Computed values

According to r2SCAN+rVV10, Se-Si-As-Ge glass (29 at.% Si, 27 at.% As and 9 at.% Ge, balance Se) (remark: a learned potential made the glass) has a vibrational specific heat (harmonic, T = 100 K) of 0.225 kJ/(kg K), a vibrational specific heat (harmonic, T = 150 K) of 0.285 kJ/(kg K), a vibrational specific heat (harmonic, T = 200 K) of 0.322 kJ/(kg K), a vibrational specific heat (harmonic, T = 250 K) of 0.345 kJ/(kg K), a vibrational specific heat (harmonic, T = 300 K) of 0.359 kJ/(kg K) and a vibrational specific heat (harmonic, T = 400 K) of 0.375 kJ/(kg K).
According to r²SCAN, the (001) Cu₂CaO₄ surface [I4₁/a] has a surface energy per unit area of 1.45 J/m².
According to r2SCAN+SOC, Cu₂Bi₂O₂SeS [P4mm] (remark: The undoped crystal's own electrons and holes change the coefficient by 10 μV/K or more up to 10¹⁸ per cm³ at 300 K, up to 10¹⁹ at 600 K and up to 10²⁰ at 900 K, and the second set's often at heavier doping and lower temperature too. Those values, of which some even have their sign reversed, hang on the gap, and on giving electrons and holes the same relaxation time. r2SCAN usually makes a gap too narrow. HSE06 gives these bands a gap of 0.82 eV) has a conductivity-to-relaxation-time ratio (undoped, a direction, 300 K) of 0.0072 ×10¹⁸ per Ω m s, a conductivity-to-relaxation-time ratio (undoped, a direction, 600 K) of 0.47 ×10¹⁸ per Ω m s, a conductivity-to-relaxation-time ratio (undoped, a direction, 900 K) of 2.5 ×10¹⁸ per Ω m s, an undoped conductivity σ along lattice vector c divided by scattering time τ at 300 K of 0.0036 ×10¹⁸ per Ω m s, an undoped conductivity σ along lattice vector c divided by scattering time τ at 600 K of 0.16 ×10¹⁸ per Ω m s and an undoped conductivity σ along lattice vector c divided by scattering time τ at 900 K of 0.58 ×10¹⁸ per Ω m s.
According to HSE06+SOC, electrons in the conduction band of Cs₂H₆TeO₆Cl₂ [P2₁/c] has a S (600 K, doping 1e+18 cm⁻³) of -550 μV K⁻¹, a S (600 K, doping 1e+19 cm⁻³) of -353 μV K⁻¹ and a S (600 K, doping 1e+20 cm⁻³) of -168 μV K⁻¹.